SnTaY (P4/nmm, #129) / r2SCAN meta-GGA / L* value 75 / CIELAB red-green coordinate a* 0.00 / b* (CIELAB color) -2 / CIELAB chroma C* 2
ZnHg₄Te₅ (R3m, #160) / r2SCAN+rVV10 / L* value 68 / CIELAB red-green coordinate a* 0.00 / b* (CIELAB color) 7 / CIELAB chroma C* 7
Al₆Au₃Y₂ (P6̄2m, #189) / r2SCAN meta-GGA / L* value 75 / CIELAB red-green coordinate a* -4 / b* (CIELAB color) -3 / CIELAB chroma C* 4
GaRuZrSc (P4mm, #99) / r2SCAN meta-GGA / L* value 80 / CIELAB red-green coordinate a* 0.00 / b* (CIELAB color) 2 / CIELAB chroma C* 2
Zn₅La₆Ge (Cmmm, #65) / r2SCAN meta-GGA / L* value 82 / CIELAB red-green coordinate a* -1 / b* (CIELAB color) 4 / CIELAB chroma C* 4
AgSr₃Ba (Pm3̄m, #221) / r2SCAN meta-GGA / L* value 81 / CIELAB red-green coordinate a* -10 / b* (CIELAB color) 11 / CIELAB chroma C* 15
BiAgZr₆ (Fmmm, #69) / r2SCAN meta-GGA / L* value 77 / CIELAB red-green coordinate a* 2 / b* (CIELAB color) -1 / CIELAB chroma C* 3
Ga₂Ag₃Sc₂ (Cmmm, #65) / r2SCAN meta-GGA / L* value 80 / CIELAB red-green coordinate a* -3 / b* (CIELAB color) 2 / CIELAB chroma C* 4